## chalcopyrite ZnGeP$_{2}$ (110) [I$\bar{4}$2d]
the study of adsorption in HSE06 (starting from r2SCAN's structures) results
adsorption energy E$_{ads}$ of CO calculated with the HSE06 hybrid functional: -0.24 eV

## LaBi$_{3}$O$_{4}$Br$_{4}$ (001) [C2/m], slab: large
the study of adsorption in HSE06 (starting from r2SCAN+rVV10's structures) results
adsorption energy E$_{ads}$ of CO calculated with the HSE06 hybrid functional: -0.14 eV